Calculated properties

| Crystal | Space group | System | Method | Remark | Result |
|---|---|---|---|---|---|
| Tl3CaNi2F9 | P-3m1 | - | r2SCAN+U | - | TN 35 K; magnetic transition temperature (MFA) 100 K; Curie–Weiss temperature -104 K; bandwidth of the spin-wave dispersion 26 meV; maximum magnon velocity 9.4 km s⁻¹ |
| LiSrAgGeS4 | I-4 | - | r2SCAN | - | electron effective mass m* 0.49 m_e |
| Tl2MnSnCl6 | #148 | - | r2SCAN+U+rVV10 | - | DOS-weighted average of E − E_VBM over occupied Sn 5s states -4.71 eV; electron occupation of the 5p subshell per tin atom 1.3; electron occupation of the 3p subshell per chlorine atom 5.5; DOS-weighted average of E − E_VBM over occupied Cl 3p states -2.89 eV |
| Al7P2As5 | #119 | Zn_Al (site 2 of 4), substituted fraction x = 1/14 | AM05 | doubtful: it includes the strain energy of another functional's geometry | substitutional energy 1.50 eV |
| BaSi7N10 | Pc | - | r2SCAN | - | second-order elastic constant C11 320 GPa; second-order elastic constant C12 137 GPa; second-order elastic constant C13 87.4 GPa; second-order elastic constant C22 323 GPa; second-order elastic constant C23 76.3 GPa; second-order elastic constant C33 357 GPa |
| TiRu3C | #221 | - | r2SCAN | - | mass density 9.423 g/cm^3; average nearest-neighbor distance 2.165 Å; lattice constant a 4.000 Å; mean distance between the titanium site and the 12 closest atoms 2.828 Å |
| SrSnVO5 | #15 | - | r2SCAN+U | - | EFG Vzz (V) -4.74 ×10²¹ V/m²; asymmetry parameter η of the V EFG tensor 0.85; modulus of the vanadium nuclear quadrupole coupling e²Qq/h 5.97 MHz; position of the highest-frequency peak in the vanadium NQR spectrum 1.18 MHz |
| NbNi2Zn | #123 | - | LDA | - | E_form -0.27 eV atom⁻¹ |
| Ba3Zr2O7 | #139 | v_Ba, site multiplicity 4, Wyckoff letter e, coordinates 0 0 0.19 | HSE06 | - | (−1/−2) charge transition level above the VBM 0.81 eV; (−1/−2) charge transition level below the CBM 3.87 eV |
| Zr2Co3Pt | R-3m | - | r2SCAN | - | interband part of Im ε(ω) at a photon energy of 3 eV 16; interband part of Im ε(ω) at a photon energy of 5 eV 9.5 |
| NiAuBi4 | C2/c | - | r2SCAN+rVV10 | - | ħω_p (intraband, unscreened) 3.97 eV; minimum unscreened plasma energy over polarizations 3.54 eV; position of the lowest plasmon resonance 14.15 eV; quasi-static Q_LSPR (−ε1/ε2) at 633 nm 0.20; solar absorptance of an opaque sample 33 %; daylight transmission at 10 nm thickness 15 % |
| MgNb2S4 | Pnnm | - | r2SCAN | - | static εr 13.9 |